DFT results

ZrTiSi [P-62m] | r2SCAN-L | volume of the unit cell: 157.9 Å³ | number of formula units Z: 3
Co2CrBr6 [Pnnm] | r2SCAN+U+rVV10 | volume of the unit cell: 445.9 Å³ | number of atoms in the cell: 18
CdZn$_{4}$O$_{5}$ [R3m] | MACE-MPA-0 (machine-learned potential) | volume of the unit cell (hexagonal axes): 397.4 Å³ | number of formula units Z: 3
Y(TeO$_{3}$)Br [Pnma] | r2SCAN | volume of the unit cell: 488.9 Å³ | number of formula units Z: 4
NbAs [Fm-3m] | PET-OMAD-S (machine-learned potential) | volume of the unit cell (Z = 4): 143.0 Å³
Ta$_{6}$Co$_{6}$Si [Cm] | r2SCAN | volume of the unit cell: 352.6 Å³ | number of formula units Z: 2
rhombohedral PbNb$_{2}$O$_{6}$ [R3m] | HSE06 | volume of the unit cell (hexagonal axes): 1126 Å³ | number of atoms in the cell: 81
Li$_{9}$NS$_{3}$ [Pm-3m] | AM05 | volume of the unit cell: 165.7 Å³ | number of formula units Z: 1
HgMgSeTe [R3m] | RPBE | volume of the unit cell (hexagonal axes): 402.9 Å³ | number of formula units Z: 3
NaF [F-43m] | LDA | volume of the unit cell (8 atoms): 123.1 Å³
tetragonal BaTiO$_{3}$ | optB88-vdW | volume of the unit cell (5 atoms): 66.80 Å³
La4In5S13 [Pbam] | PBEsol | volume of the unit cell (44 atoms): 1013 Å³
Ge8SSe6Te [Cmmm] | PBEsol | volume of the unit cell: 694.2 Å³ | number of atoms in the cell: 32
RaSiN2 [Cmce] | r2SCAN | volume of the unit cell: 517.4 Å³ | number of formula units Z: 8 | volume per atom: 16.17 Å³
Mg$_{2}$TiSiO$_{6}$ [R3] | RPBE | volume of the unit cell (hexagonal axes, 30 atoms): 302.3 Å³
RhAg$_{8}$ [I4/mmm] | MACE-MPA-0 (machine-learned potential) | volume of the unit cell (18 atoms): 314.9 Å³